Calculated properties

Calculations on the (100) surface plane of Cl5 Co1 La4 (C2/m) (t_film = 16.0 Å) with GGA-PBEsol yield a γ_surf of 0.09 J/m^2.